Computed values

| Crystal | Space group | Functional | Charge-current spin polarization P_j (majority spin positive) [%] | ω_p,min over all directions [eV] | Maximum directional plasma frequency ω_p,max [eV] | Product of bulk resistivity and electron mean free path [10⁻¹⁶ Ω m²] | ρλ figure of merit along the optimum axis [10⁻¹⁶ Ω m²] | Resistivity–mean free path product along the least favorable axis [10⁻¹⁶ Ω m²] |
|---|---|---|---|---|---|---|---|---|
| rock-salt SnP | - | r2SCAN | 0.00 | 8.88 | 8.88 | 9.2 | 9.2 | 9.2 |
| YSc3Ni4 | R-3m | r2SCAN | 0.00 | 4.42 | 4.76 | 11.0 | 10.6 | 11.8 |
| V3Ir2Pt | P4/mmm | r2SCAN | 0.00 | 4.33 | 5.43 | 8.1 | 6.8 | 13.4 |
| Sc2NiS | Cmcm | r2SCAN | 0.00 | 1.54 | 4.01 | 15.4 | 11.2 | 54.7 |
| Sc4BiS2 | Cmcm | r2SCAN | 0.00 | 1.77 | 2.42 | 35.6 | 27.3 | 51.8 |